r2SCAN gives Ni2AuZn3 in P4/mmm a lowest optical phonon frequency at Γ (imaginary shown as negative) of 50.29 1/cm.
LDA predicts that rhombohedral S in R-3 has a lowest optical phonon frequency at Γ (imaginary shown as negative) of 117.1 1/cm.
HSE06 predicts that Ca2CdSi in Fm-3m has a lowest optical phonon frequency at Γ (imaginary shown as negative) of 104.5 1/cm.
PET-OMAD-S (machine-learned potential) gives ordered In0.5Ga0.5As0.5Sb0.5 in Cc a lowest optical phonon frequency at Γ (imaginary shown as negative) of 46.26 1/cm.